When Ga(111) grown on BaGeO3(001) is calculated with r2SCAN+rVV10, the shortest distance across is 2.01 Å and the interface dipole is 2.13 eV.

We ran revPBE on KBaB5O9 (space group P21/c) and found that its lattice constant a is 6.801 Å, its lattice constant b is 14.902 Å, its lattice constant c is 8.833 Å and its cell angle β is 104.17 degrees.

We ran r2SCAN+rVV10 on MnPt(110) grown on CaAgP(10-10) and found that its shortest distance across is 2.46 Å and its interface dipole is 1.17 eV.

When MgMn(CO3)2 (space group R-3) is calculated with r2SCAN+U, the elastic constant (C15) is -2.6 GPa.

We ran DFT-r2SCAN on Zn4Se3S (space group P-43m) (at 300 K) and found that its frequency below which heat is carried (50%) is 38 cm-1 and its frequency below which heat is carried (90%) is 89 cm-1.

We ran DFT-r2SCAN on PbCdUO6 (space group Cmmm) and found that its volume is 14.3 Å³ per atom.

We ran r2SCAN with HSE06 band edges on an O-site vacancy (VO) in La2SiO5 (lanthanum oxyorthosilicate) (space group C2/c) (site 8f at 0.02 0.09 0.89) (remark: further charges may be stable) and found that its transition level above valence band (-1/-2) is 6.08 eV and its transition level below conduction band (-1/-2) is 0.20 eV.

When Mg on In's site in CuInSiS4 (space group I-4) is calculated with DFT-HSE06 (remark: further charges may be stable), the transition level above valence band (0/-1) is 0.41 eV and the transition level below conduction band (0/-1) is 2.30 eV.

We ran r2SCAN+rVV10 on Fm-3m Al(100) on R3m ZrCl2(0001), fit 2 (remark: this method failed a lab check: work of separation) and found that its work of separation is 0.269 J/m².

When Pt3RhTe8 (space group C2/m) is calculated with r2SCAN+rVV10, the bulk modulus is 56 GPa.

We ran r2SCAN with HSE06 band edges on a Pm-on-Sr substitution (PmSr) in Sr2InTaO6 (space group C2/m) (in the growth that favours it most) and found that its formation energy with Fermi level in mid gap is -0.25 eV.

When SmFeSi (space group P4/nmm) is calculated with DFT-r2SCAN, the plasma frequency is 1.83 eV, the rms Fermi velocity is 1.95 ×10⁵ m/s, the resistivity times mean free path is 32.8 ×10⁻¹⁶ Ω m², the lowest plasma frequency is 1.72 eV, the highest plasma frequency is 2.04 eV and the resistivity times mean free path along best axis is 28.2 ×10⁻¹⁶ Ω m².

We ran DD-RSH-CAM on a C-on-O substitution (CO) in Pb(OH)Cl (lead hydroxide chloride) (space group C2/m) (remark: further charges may be stable) and found that its transition level above valence band (+1/0) is 2.83 eV, its transition level below conduction band (+1/0) is 1.78 eV, its transition level above valence band (0/-2) is 3.09 eV and its transition level below conduction band (0/-2) is 1.52 eV.

When TiMo5 (space group Cmmm) is calculated with DFT-r2SCAN, the plasma frequency is 6.95 eV, the rms Fermi velocity is 7.20 ×10⁵ m/s, the resistivity times mean free path is 7.81 ×10⁻¹⁶ Ω m², the lowest plasma frequency is 6.78 eV, the highest plasma frequency is 7.14 eV and the resistivity times mean free path along best axis is 7.69 ×10⁻¹⁶ Ω m².

When Ba2Au6InGa (space group C2/m) is calculated with DFT-r2SCAN, the quadrupole coupling size (In) is 198 MHz, the highest NQR line (In) is 32.1 MHz, the field gradient Vzz (Ga) is 6.11 ×10²¹ V/m², the field gradient's asymmetry (Ga) is 0.46, the quadrupole coupling size (Ga) is 25.3 MHz and the highest NQR line (Ga) is 13.1 MHz.

When CaRu2Ga3 (space group P6/mmm) is calculated with DFT-r2SCAN, the interband ε2 (3 eV) is 7.8 and the interband ε2 (5 eV) is 6.6.